With r2SCAN, we obtain for Ca5Al2Sb6 (space group Pbam) an electronic permittivity of 11.68, a lowest optical vibration at Γ of 38 cm⁻¹ and a highest vibration at Γ, with the longitudinal shift of 312 cm⁻¹.
With r2SCAN, we obtain for ZnInGeN₃ (space group P2₁, #4) an electronic permittivity of 6.35, a lowest optical vibration at Γ of 81 cm⁻¹ and a highest vibration at Γ, with the longitudinal shift of 766 cm⁻¹.
Calculations on HfGeTe₄ (space group Cmc2₁, #36) with r2SCAN yield an electronic permittivity of 13.30.
Calculations on double perovskite Ba2YSbO6 (space group Fm-3m) with r2SCAN yield an electronic permittivity of 3.95, a lowest optical vibration at Γ of 26 cm⁻¹ and a highest vibration at Γ, with the longitudinal shift of 760 cm⁻¹.
With r2SCAN, we obtain for KLiP2O6 (space group P21/c) an electronic permittivity of 2.29.
With PBEsol, we obtain for Cu₂BeF₆ (space group Pnma, #62) an electronic permittivity of 4.00, a lowest optical vibration at Γ of 57 cm⁻¹, a highest vibration at Γ, with the longitudinal shift of 900 cm⁻¹, a total width of the hyperbolic ranges of 289 cm⁻¹ and a lowest polar vibration of 142 cm⁻¹.
Calculations on PbICl (space group R-3m) with r2SCAN yield an electronic permittivity of 4.96.
Calculations on antimony pentachloride (space group P6₃/mmc, #194) with r2SCAN yield an electronic permittivity of 2.86.
Calculations on HgNbVO₆ (space group C2/m, #12) with r2SCAN yield an electronic permittivity of 4.83.
With r2SCAN, we obtain for calcite-type ScBO3 (space group R-3c) an electronic permittivity of 3.63, a lowest optical vibration of 188 cm⁻¹, a highest vibration at Γ, with the longitudinal shift of 1383 cm⁻¹ and a polar coupling factor 1/ε∞ − 1/ε0 of 0.200.
Calculations on Li₅Nb₅W₃O₂₄ (space group R3, #146) with r2SCAN yield an electronic permittivity of 5.09, a lowest optical vibration at Γ of 54 cm⁻¹, a highest vibration at Γ, with the longitudinal shift of 984 cm⁻¹ and a mean frequency of the polar vibrations of 165 cm⁻¹.
Calculations on zinc blende lithium fluoride with r2SCAN yield an electronic permittivity of 1.83, a lowest optical vibration at Γ of 454 cm⁻¹, a highest vibration at Γ, with the longitudinal shift of 681 cm⁻¹ and a mean frequency of the polar vibrations of 454 cm⁻¹. As measured, LiF (Fm-3m) has an electronic permittivity of 1.9 (from n squared).